Calculated properties

When TaNbNi4Al6 (space group I4/mmm) is calculated with DFT-r2SCAN, the mass density is 6.971 g cm⁻³, the mean distance to the closest neighbouring atom is 2.532 Å, the lattice constant a is 4.040 Å, the length of lattice vector c is 19.57 Å and the average distance from the Ni site to its 8 nearest neighbors is 2.475 Å.
When trigonal CsHf₂N₃ (space group P3̄m1, no. 164) is calculated with DFT-r2SCAN, the mass density is 9.687 g cm⁻³, the mean distance to the closest neighbouring atom is 2.332 Å, the lattice constant a is 3.299 Å, the length of lattice vector c is 9.675 Å and the average distance from the Cs site to its 6 nearest neighbors is 3.140 Å.
We ran DFT-r2SCAN on Ca2CuGe2 (space group C2/m) and found that its mass density is 4.53 g cm⁻³, its signed distance to the hull of all other phases (positive above) is 6 meV atom⁻¹, its cohesive energy per atom is 3.77 eV/atom and its N(E_F) is 0.31 per eV per atom.
When hexagonal La₆CuAgAl₆Si₄ (space group P6̄2m, no. 189) is calculated with DFT-r2SCAN, the mass density is 5.257 g cm⁻³, the mean distance to the closest neighbouring atom is 2.852 Å, the lattice constant a is 7.249 Å, the length of lattice vector c is 8.878 Å and the average distance from the Ag site to its 9 nearest neighbors is 2.884 Å.
We ran DFT-r2SCAN on trigonal Ti₆Mn₉Ga₂Si (space group P3̄m1, no. 164) and found that its mass density is 6.14 g cm⁻³, its cohesive energy per atom is 4.01 eV/atom and its N(E_F) is 0.79 per eV per atom.
We ran DFT-r2SCAN on tetragonal Mg₃ZrIr₄ (space group P4/mmm, no. 123) and found that its mass density is 12.52 g cm⁻³, its mean distance to the closest neighbouring atom is 2.710 Å, its lattice constant a is 4.438 Å, its length of lattice vector c is 6.284 Å and its average distance from the Zr site to its 8 nearest neighbors is 2.738 Å.
We ran DFT-r2SCAN on trigonal Cu₂Zn₃O₄ (space group P3̄m1, no. 164) and found that its mass density is 5.80 g cm⁻³, its signed distance to the hull of all other phases (positive above) is 71 meV atom⁻¹ and its cohesive energy per atom is 3.81 eV/atom.
We ran DFT-r2SCAN on Fe₅₀Ni₃₀P₁₄C₆ amorphous alloy (at.%) (remark: a learned potential made the glass) and found that its ρ is 7.512 g cm⁻³, its average CN is 11.9, its mean bond length ⟨d⟩ is 2.502 Å and its per-atom formation energy is -0.0404 eV/atom.
We ran DFT-r2SCAN on tetragonal CoBe₃ (space group I4/mmm, no. 139) and found that its mass density is 4.29 g cm⁻³, its signed distance to the hull of all other phases (positive above) is -42 meV atom⁻¹, its cohesive energy per atom is 4.25 eV/atom and its N(E_F) is 0.10 per eV per atom.
We ran r²SCAN+rVV10 on a-SiO₂–Al₂O₃–B₂O₃ (81.7 mol% SiO₂, 14.8 mol% Al₂O₃, 3.6 mol% B₂O₃) (remark: a learned potential made the glass) and found that its ρ is 2.295 g cm⁻³, its modulus of elasticity in tension is 68.901 GPa, its average cation coordination is 3.972, its mean bond length ⟨d⟩ is 1.640 Å and its per-atom formation energy is -2.961 eV/atom.
When hexagonal TiCrAs (space group P6̄2m, no. 189) is calculated with DFT-r2SCAN, the mass density is 6.48 g cm⁻³, the signed distance to the hull of all other phases (positive above) is 82 meV atom⁻¹, the cohesive energy per atom is 4.31 eV/atom and the N(E_F) is 0.68 per eV per atom.
When trigonal InSnCrCl₆ (space group P3, no. 143) is calculated with rVV10, the mass density is 3.629 g cm⁻³, the mean distance to the closest neighbouring atom is 2.502 Å, the lattice constant a is 6.804 Å, the length of lattice vector c is 5.687 Å and the mean radius of the first coordination shell around the chlorine site is 2.376 Å.
We ran r²SCAN+rVV10 on trigonal Mg₂Sc₂Se₅ (space group P3̄m1, no. 164) and found that its mass density is 3.89 g cm⁻³, its signed distance to the hull of all other phases (positive above) is 157 meV atom⁻¹ and its cohesive energy per atom is 4.44 eV/atom.
When amorphous Ti53Nb37La10 oxide is calculated with r²SCAN+rVV10 (remark: a learned potential made the glass), the ρ is 4.457 g cm⁻³, the modulus of elasticity in tension is 94.187 GPa, the average cation coordination is 5.812, the mean bond length ⟨d⟩ is 2.027 Å and the per-atom formation energy is -3.170 eV/atom.
When monoclinic tristrontium magnesium disilicate (space group C2/c, no. 15) is calculated with DFT-r2SCAN, the mass density is 4.37 g cm⁻³, the signed distance to the hull of all other phases (positive above) is -7 meV atom⁻¹ and the cohesive energy per atom is 6.06 eV/atom.
When hexagonal YPt₂Al₃ (space group P6/mmm, no. 191) is calculated with DFT-r2SCAN, the mass density is 8.888 g cm⁻³, the mean distance to the closest neighbouring atom is 2.686 Å, the lattice constant a is 5.377 Å, the length of lattice vector c is 4.178 Å and the average distance from the Pt site to its 6 nearest neighbors is 2.603 Å. Experiment gives YPt2Al3 (YPt2Al3 type, Cmmm) a density of 8.93 g/cm³ (single crystal, X-ray density, single-crystal XRD).
We ran DFT-r2SCAN on monoclinic Ac₄IrCSeI (space group Pm, no. 6) and found that its mass density is 8.33 g cm⁻³, its signed distance to the hull of all other phases (positive above) is 53 meV atom⁻¹, its cohesive energy per atom is 5.25 eV/atom and its N(E_F) is 0.21 per eV per atom.
We ran DFT-r2SCAN on La2Ni15Cu2 (space group R-3m) and found that its mass density is 8.75 g cm⁻³, its signed distance to the hull of all other phases (positive above) is 25 meV atom⁻¹, its cohesive energy per atom is 4.62 eV/atom and its N(E_F) is 1.00 per eV per atom.
When K2NiF4-type Ba2RuO4 (space group I4/mmm) is calculated with DFT-r2SCAN, the mass density is 6.82 g cm⁻³, the signed distance to the hull of all other phases (positive above) is -8 meV atom⁻¹, the cohesive energy per atom is 5.40 eV/atom and the N(E_F) is 0.28 per eV per atom.
We ran DFT-r2SCAN on orthorhombic YIrZn (space group Cmcm, no. 63) and found that its mass density is 10.18 g cm⁻³, its mean distance to the closest neighbouring atom is 2.709 Å, its lattice constant a is 4.129 Å, its b is 9.889 Å, its length of lattice vector c is 5.540 Å and its average distance from the Ir site to its 11 nearest neighbors is 2.887 Å.
We ran DFT-r2SCAN on tetragonal V₂FeB₂ (space group P4/mbm, no. 127) and found that its mass density is 6.35 g cm⁻³, its signed distance to the hull of all other phases (positive above) is 51 meV atom⁻¹, its cohesive energy per atom is 5.96 eV/atom and its N(E_F) is 0.40 per eV per atom.
When rhombohedral Fe₇Co (space group R3̄m, no. 166) is calculated with DFT-r2SCAN, the mass density is 8.06 g cm⁻³.
When orthorhombic barium yttrium oxide (space group Pnma, no. 62) is calculated with DFT-r2SCAN, the mass density is 5.77 g cm⁻³, the signed distance to the hull of all other phases (positive above) is -29 meV atom⁻¹ and the cohesive energy per atom is 6.68 eV/atom.
When a-Si₀.₆₅Al₀.₃Y₀.₀₅O₀.₆₄N₀.₇₉ is calculated with r²SCAN+rVV10 (remark: a learned potential made the glass), the ρ is 3.019 g cm⁻³, the modulus of elasticity in tension is 162.939 GPa, the average cation coordination is 4.169, the mean bond length ⟨d⟩ is 1.802 Å and the per-atom formation energy is -1.959 eV/atom.